Simulation summary

| Compound | Space group | System | Theory | Result | experimental value |
|---|---|---|---|---|---|
| monoclinic IrSbP | P2_1/c, no. 14 | element: Sb | r²SCAN, harmonic | ratio of the lowest phonon gap's upper edge to its lower (1 if there is no gap) by r2SCAN 1.34; zero-point energy by r2SCAN 41.9 meV per atom; vibrational entropy at 298 K by r2SCAN 82.2 J/(mol K); mean frequency of Sb's vibrations by r2SCAN 165 cm⁻¹; mean force constant of Sb by r2SCAN 216 N/m; root-mean-square displacement of Sb along one axis at 0 K by r2SCAN 0.0306 Å | - |
| orthorhombic Li2Tl | Cmcm, no. 63 | - | r²SCAN, harmonic | ratio of the lowest phonon gap's upper edge to its lower (1 if there is no gap) by r2SCAN 1.31; zero-point energy by r2SCAN 36.5 meV per atom; vibrational entropy at 298 K by r2SCAN 102.9 J/(mol K) | - |
| RbNaMg2F6 | R3 | element: Na | r²SCAN, harmonic | ratio of the lowest phonon gap's upper edge to its lower (1 if there is no gap) by r2SCAN 1; zero-point energy by r2SCAN 47.6 meV per atom; vibrational entropy at 298 K by r2SCAN 257 J/(mol K); mean frequency of Na's vibrations by r2SCAN 110 cm⁻¹; mean force constant of Na by r2SCAN 22 N/m; root-mean-square displacement of Na along one axis at 0 K by r2SCAN 0.0877 Å | - |
| cubic ScIr3B | Pm-3m, no. 221 | - | r²SCAN, harmonic | ratio of the lowest phonon gap's upper edge to its lower (1 if there is no gap) by r2SCAN 2.54; zero-point energy by r2SCAN 46.5 meV per atom; vibrational entropy at 298 K by r2SCAN 155.0 J/(mol K) | - |
| orthorhombic LiSrBr3 | Cmcm, no. 63 | element: Li | r²SCAN+rVV10, harmonic | ratio of the lowest phonon gap's upper edge to its lower (1 if there is no gap) by r2SCAN 1.09; zero-point energy by r2SCAN 22.6 meV per atom; vibrational entropy at 298 K by r2SCAN 209.5 J/(mol K); harmonic heat capacity at 298 K by r2SCAN 120.5 J/(mol K); mean frequency of Li's vibrations by r2SCAN 209 cm⁻¹; root-mean-square displacement of Li along one axis at 298 K by r2SCAN 0.220 Å | - |
| hexagonal NaTlS2 | P6_3/mmc, no. 194 | element: Na | r²SCAN, harmonic | ratio of the lowest phonon gap's upper edge to its lower (1 if there is no gap) by r2SCAN 1; zero-point energy by r2SCAN 27.1 meV per atom; vibrational entropy at 298 K by r2SCAN 150.8 J/(mol K); mean frequency of Na's vibrations by r2SCAN 133 cm⁻¹; mean force constant of Na by r2SCAN 25 N/m; root-mean-square displacement of Na along one axis at 0 K by r2SCAN 0.0764 Å | - |
| monoclinic Na2Ti5O11 | C2/m, no. 12 | element: Na | r²SCAN, harmonic | ratio of the lowest phonon gap's upper edge to its lower (1 if there is no gap) by r2SCAN 1; zero-point energy by r2SCAN 67.8 meV per atom; vibrational entropy at 298 K by r2SCAN 349 J/(mol K); mean frequency of Na's vibrations by r2SCAN 123 cm⁻¹; mean force constant of Na by r2SCAN 25 N/m | - |
| hexagonal Sr2HgF6 | P-62m, no. 189 | - | r²SCAN, harmonic | ratio of the lowest phonon gap's upper edge to its lower (1 if there is no gap) by r2SCAN 1; zero-point energy by r2SCAN 38.0 meV per atom; vibrational entropy at 298 K by r2SCAN 266.4 J/(mol K) | - |
| tetragonal calcium dichloride (CaCl2) | I4_1/amd, no. 141 | - | r²SCAN, harmonic | ratio of the lowest phonon gap's upper edge to its lower (1 if there is no gap) by r2SCAN 1; zero-point energy by r2SCAN 28.8 meV per atom; vibrational entropy at 298 K by r2SCAN 111.6 J/(mol K); harmonic heat capacity at 298 K by r2SCAN 70.8 J/(mol K) | CaCl2 (Pnnm): standard entropy 108.4 J/(mol K) (298 K); CaCl2 (α): heat capacity 72.8 J/(mol K) (298.15 K) |
| Ba2TiO4 | C2/m | - | r²SCAN, harmonic | ratio of the lowest phonon gap's upper edge to its lower (1 if there is no gap) by r2SCAN 1.04; zero-point energy by r2SCAN 53.9 meV per atom; vibrational entropy at 298 K by r2SCAN 189.0 J/(mol K) | Ba2TiO4 (P21/c): standard entropy 196.65 J/(mol K) (298 K) |
| monoclinic NaGeAsO5 | C2/c, no. 15 | - | r²SCAN, harmonic | ratio of the lowest phonon gap's upper edge to its lower (1 if there is no gap) by r2SCAN 1.06; zero-point energy by r2SCAN 76.3 meV per atom; vibrational entropy at 298 K by r2SCAN 133.6 J/(mol K) | - |
| trigonal BaSi2B2O8 | P-3, no. 147 | - | r²SCAN, harmonic | ratio of the lowest phonon gap's upper edge to its lower (1 if there is no gap) by r2SCAN 1.09; zero-point energy by r2SCAN 105.3 meV per atom; vibrational entropy at 298 K by r2SCAN 183 J/(mol K) | - |
| orthorhombic Rh2Sb | Pnma, no. 62 | element: Sb | r²SCAN, harmonic | ratio of the lowest phonon gap's upper edge to its lower (1 if there is no gap) by r2SCAN 1; zero-point energy by r2SCAN 27.1 meV per atom; vibrational entropy at 298 K by r2SCAN 108.9 J/(mol K); mean frequency of Sb's vibrations by r2SCAN 155 cm⁻¹; mean force constant of Sb by r2SCAN 198 N/m; root-mean-square displacement of Sb along one axis at 0 K by r2SCAN 0.0336 Å | - |
| hexagonal YbZnSn | P6_3mc, no. 186 | element: Zn | r²SCAN, harmonic | ratio of the lowest phonon gap's upper edge to its lower (1 if there is no gap) by r2SCAN 1.1; zero-point energy by r2SCAN 20.5 meV per atom; vibrational entropy at 298 K by r2SCAN 129.6 J/(mol K); mean frequency of Zn's vibrations by r2SCAN 129 cm⁻¹; mean force constant of Zn by r2SCAN 71 N/m; root-mean-square displacement of Zn along one axis at 0 K by r2SCAN 0.0487 Å | - |
| monoclinic Pd3S4Cl2 | C2/m, no. 12 | - | r²SCAN+rVV10, harmonic | ratio of the lowest phonon gap's upper edge to its lower (1 if there is no gap) by r2SCAN 1.2; zero-point energy by r2SCAN 40.9 meV per atom; vibrational entropy at 298 K by r2SCAN 265.5 J/(mol K); harmonic heat capacity at 298 K by r2SCAN 200.7 J/(mol K) | - |
| monoclinic LiCl·6H2O | C2, no. 5 | - | r²SCAN+D3, harmonic | ratio of the lowest phonon gap's upper edge to its lower (1 if there is no gap) by r2SCAN 1.48; zero-point energy by r2SCAN 216.3 meV per atom; vibrational entropy at 298 K by r2SCAN 266 J/(mol K); harmonic heat capacity at 298 K by r2SCAN 248 J/(mol K) | - |
| cubic scandium(III) chromate (Sc2Cr3O12) | P2_13, no. 198 | - | r²SCAN, harmonic | ratio of the lowest phonon gap's upper edge to its lower (1 if there is no gap) by r2SCAN 1.04; zero-point energy by r2SCAN 76.9 meV per atom; vibrational entropy at 298 K by r2SCAN 350 J/(mol K) | - |
| orthorhombic RbKPtP2 | Cmcm, no. 63 | element: Rb | r²SCAN+rVV10, harmonic | ratio of the lowest phonon gap's upper edge to its lower (1 if there is no gap) by r2SCAN 1.11; zero-point energy by r2SCAN 29.2 meV per atom; vibrational entropy at 298 K by r2SCAN 198.5 J/(mol K); mean frequency of Rb's vibrations by r2SCAN 67 cm⁻¹; mean force constant of Rb by r2SCAN 25 N/m; root-mean-square displacement of Rb along one axis at 0 K by r2SCAN 0.0573 Å | - |
| cubic Li3Sn | Fm-3m, no. 225 | - | r²SCAN, harmonic | ratio of the lowest phonon gap's upper edge to its lower (1 if there is no gap) by r2SCAN 1.86; zero-point energy by r2SCAN 44.5 meV per atom; vibrational entropy at 298 K by r2SCAN 109.2 J/(mol K) | - |
| tetragonal lithium aluminum disulfide (LiAlS2) | I-42d, no. 122 | - | r²SCAN, harmonic | ratio of the lowest phonon gap's upper edge to its lower (1 if there is no gap) by r2SCAN 1.15; zero-point energy by r2SCAN 54.3 meV per atom; vibrational entropy at 298 K by r2SCAN 88.0 J/(mol K) | - |
| trigonal MgBe2P2 | P-3m1, no. 164 | - | r²SCAN+rVV10, harmonic | ratio of the lowest phonon gap's upper edge to its lower (1 if there is no gap) by r2SCAN 1.09; zero-point energy by r2SCAN 62.1 meV per atom; vibrational entropy at 298 K by r2SCAN 92.0 J/(mol K) | - |
| rhombohedral Li2Ti2CO2 | R-3m, no. 166 | - | r²SCAN, harmonic | ratio of the lowest phonon gap's upper edge to its lower (1 if there is no gap) by r2SCAN 1.06; zero-point energy by r2SCAN 79.8 meV per atom; vibrational entropy at 298 K by r2SCAN 93.8 J/(mol K); harmonic heat capacity at 298 K by r2SCAN 122.5 J/(mol K) | - |
| tetragonal CaHg2 | I4/mmm, no. 139 | - | r²SCAN, harmonic | ratio of the lowest phonon gap's upper edge to its lower (1 if there is no gap) by r2SCAN 1.51; zero-point energy by r2SCAN 16.2 meV per atom; vibrational entropy at 298 K by r2SCAN 153.6 J/(mol K) | - |
| tetragonal LiScSn2 | P4/mmm, no. 123 | element: Sn | r²SCAN, harmonic | ratio of the lowest phonon gap's upper edge to its lower (1 if there is no gap) by r2SCAN 1.11; zero-point energy by r2SCAN 29.4 meV per atom; vibrational entropy at 298 K by r2SCAN 143.6 J/(mol K); mean frequency of Sn's vibrations by r2SCAN 99 cm⁻¹; mean force constant of Sn by r2SCAN 77 N/m; root-mean-square displacement of Sn along one axis at 0 K by r2SCAN 0.0404 Å | - |